r2SCAN+rVV10 predicts that the (0001) hexagonal Laves phase YRu2 surface has an electron work function of 2.8 eV.

r²SCAN predicts that the (111) A15 V3Ir surface (top layer 3 V, then Ir) has an electron work function of 3.9 eV.